Task: estimate the DFT (r2SCAN) result for Sc2Mg (space group I4/mmm).
Answer: wavelength at the reflectance minimum 400 nm and reflectance at the dip 42 %

Task: estimate the DFT (r2SCAN) result for Sc6HfIn (space group P4/mmm, #123).
Answer: wavelength at the reflectance minimum 440 nm and reflectance at the dip 46 %

Q: What does DFT (r2SCAN) give for Ca3Ni3Ga8 (space group Immm)?
A: The wavelength at the reflectance minimum is 460 nm and the reflectance at the dip is 50 %.

Q: What does r²SCAN+rVV10 give for Ca4AuBi2 (space group R-3m)?
A: The wavelength at the reflectance minimum is 400 nm and the reflectance at the dip is 48 %.

Task: estimate the DFT (r2SCAN) result for Sr3In9Ga2 (space group Immm, #71).
Answer: wavelength at the reflectance minimum 600 nm and reflectance at the dip 64 %

Q: What does DFT (r2SCAN) give for Sc3Ru3SiP2 (space group P-62m)?
A: The wavelength at the reflectance minimum is 520 nm and the reflectance at the dip is 44 %.

Task: estimate the DFT (r2SCAN) result for Ta9Nb2 (space group C2/m, #12).
Answer: wavelength at the reflectance minimum 560 nm and reflectance at the dip 37 %

Task: estimate the DFT (r2SCAN) result for Ca4CuAgN2 (space group Amm2, #38).
Answer: wavelength at the reflectance minimum 530 nm and reflectance at the dip 41 %

Q: What does DFT (r2SCAN) give for EuIr2Ge2 (space group I4/mmm, #139)?
A: The wavelength at the reflectance minimum is 480 nm and the reflectance at the dip is 37 %.

Q: What does r²SCAN+rVV10 give for Ag2AuGeTe4 (space group I-42m, #121)?
A: The wavelength at the reflectance minimum is 580 nm and the reflectance at the dip is 21 %.

Task: estimate the DFT (r2SCAN) result for PtAu2Sn6 (space group P-31m).
Answer: wavelength at the reflectance minimum 660 nm and reflectance at the dip 68 %

Q: What does DFT (r2SCAN) give for ZrFe6Sn6 (space group P6/mmm, #191)?
A: The wavelength at the reflectance minimum is 480 nm and the reflectance at the dip is 47 %.